Calculated properties

Q: What does r²SCAN give for MgCd2MoO6 (space group R3)?
A: The cell volume (hexagonal axes, Z = 3) is 347.7 Å³.

Q: What does LDA give for GeGa<sub>2</sub>Te<sub>4</sub> (space group R-3m)?
A: The cell volume (hexagonal axes, Z = 3) is 543.5 Å³.

Task: estimate the PBEsol result for Ba<sub>3</sub>Ag<sub>3</sub>AlCd<sub>2</sub>Ge<sub>6</sub> (space group F222).
Answer: cell volume 1363 Å³ and number of formula units Z 4

Q: What does OFR2 give for In<sub>2</sub>B<sub>2</sub>As<sub>3</sub>Sb (space group Fmm2)?
A: The cell volume (Z = 4) is 687.4 Å³ and the volume per atom is 21.48 Å³.

Q: What does PBEsol give for Lu<sub>2</sub>ScZrP<sub>4</sub> (space group P2/m)?
A: The cell volume is 151.8 Å³, the number of formula units Z is 1 and the volume per atom is 18.97 Å³.

Q: What does PBEsol give for MnCu5 (space group Cmmm)?
A: The cell volume is 140.3 Å³, the number of formula units Z is 2 and the volume per atom is 11.69 Å³.

Q: What does r2SCAN+rVV10 give for CoSBr (space group Pmmn)?
A: The cell volume is 117.4 Å³, the number of atoms in the cell is 6 and the volume per atom is 19.56 Å³.

Task: estimate the r²SCAN result for L12 Ni<sub>3</sub>Ga.
Answer: cell volume (Z = 1) 44.32 Å³

Task: estimate the r²SCAN result for PrAsTe (space group Pnma).
Answer: cell volume 336.0 Å³ and number of formula units Z 4

Q: What does r²SCAN give for Ti2RuAu (space group P4/mmm)?
A: The cell volume is 62.90 Å³ and the number of atoms in the cell is 4.

Task: estimate the r2SCAN+rVV10 result for Zr<sub>2</sub>Nb<sub>2</sub>Cr<sub>6</sub>CoNi (space group P2/m).
Answer: cell volume 166.6 Å³ and number of formula units Z 1

Q: What does r2SCAN+rVV10 give for CsNaVSe<sub>3</sub> (space group Cmcm)?
A: The cell volume (Z = 4) is 696.0 Å³ and the volume per atom is 29.00 Å³.

Task: estimate the PET-OMAD-S (machine-learned potential) result for MgBeZn<sub>2</sub>Se<sub>4</sub> (space group R3m).
Answer: cell volume (hexagonal axes, 24 atoms) 524.6 Å³

Task: estimate the SevenNet-0 (machine-learned potential) result for tetragonal TiMoIr3Co3 (space group P-4m2).
Answer: cell volume 106.5 Å³ and number of atoms in the cell 8

Q: What does HSEsol give for Cs<sub>2</sub>TaO<sub>2</sub>N (space group Cmcm)?
A: The cell volume (24 atoms) is 494.2 Å³ and the volume per atom is 20.59 Å³.

Task: estimate the BEEF-vdW result for Sc<sub>2</sub>WMo (space group P4mm).
Answer: cell volume (4 atoms) 78.88 Å³

Task: estimate the optB86b-vdW result for CsLiZnTe<sub>2</sub> (space group P3m1).
Answer: cell volume 161.6 Å³ and number of atoms in the cell 5

Q: What does r2SCAN+rVV10 give for LaTiNi (space group Pnma)?
A: The cell volume is 242.8 Å³ and the number of atoms in the cell is 12.

Q: What does r2SCAN+rVV10 give for InVO4 (space group Cmcm)?
A: The cell volume (24 atoms) is 320.2 Å³.

Task: estimate the SevenNet-l3i5 (machine-learned potential) result for ScZn<sub>2</sub>Te<sub>3</sub>H (space group P-6m2).
Answer: cell volume (7 atoms) 148.5 Å³

Q: What does PBEsol give for Li2CN2 (space group I4/mmm)?
A: The cell volume (10 atoms) is 116.3 Å³.

Q: What does PBEsol give for SrMg<sub>4</sub>Ga<sub>2</sub> (space group Cmmm)?
A: The cell volume is 326.9 Å³, the number of atoms in the cell is 14 and the volume per atom is 23.35 Å³.

Task: estimate the HISS result for Ga2SiSe (space group I-42d).
Answer: cell volume 366.3 Å³, number of formula units Z 4 and volume per atom 22.90 Å³

Task: estimate the HSE06 result for Na<sub>2</sub>Te (space group P4/nmm).
Answer: cell volume (6 atoms) 179.7 Å³

Task: estimate the r2SCAN+rVV10 result for HgCd<sub>3</sub>Te<sub>4</sub> (space group P-43m).
Answer: cell volume 277.0 Å³ and number of atoms in the cell 8

Q: What does LDA give for orthorhombic MgGeN2 (space group Pna21)?
A: The cell volume is 183.8 Å³ and the number of formula units Z is 4.

Q: What does vdW-DF3-opt2 give for orthorhombic SrZrO<sub>3</sub> (space group Pnma)?
A: The cell volume (Z = 4) is 277.0 Å³.

Task: estimate the PBEsol result for InGa<sub>2</sub>Al<sub>2</sub>As<sub>5</sub> (space group Cm).
Answer: cell volume 474.8 Å³ and number of atoms in the cell 20

Q: What does HSE06 give for TiGeO<sub>4</sub> (space group Cmmm)?
A: The cell volume is 117.7 Å³ and the number of formula units Z is 2.

Task: estimate the PBEsol result for HfZr<sub>2</sub>S<sub>6</sub> (space group P-3m1).
Answer: cell volume (Z = 1) 165.3 Å³

Task: estimate the PBEsol result for Hf2WRu3Si3 (space group Amm2).
Answer: cell volume 265.5 Å³, number of formula units Z 2 and volume per atom 14.75 Å³

Q: What does PET-OMat-S (machine-learned potential) give for BaZnBiSb (space group I4/mmm)?
A: The cell volume is 512.9 Å³, the number of formula units Z is 4 and the volume per atom is 32.05 Å³.